First-principles data

K2Ca4USi4O16 (#2) / r²SCAN / 24 component of the elastic stiffness tensor in Voigt notation 11.8 GPa / 25 component of the elastic stiffness tensor in Voigt notation 6.6 GPa / 26 component of the elastic stiffness tensor in Voigt notation 5.3 GPa / 34 component of the elastic stiffness tensor in Voigt notation 1.3 GPa / 35 component of the elastic stiffness tensor in Voigt notation -4.2 GPa / 36 component of the elastic stiffness tensor in Voigt notation 7.6 GPa
CdSiF6 (#148) / r2SCAN+D3(BJ)-ATM / lowest zone-center optical phonon frequency (negative if imaginary) 129.3 cm^-1 / average high-frequency dielectric constant 2.134 / polarization-averaged long-wavelength refractive index 1.461 / birefringence n_∥ − n_⊥ relative to the optic axis 0.009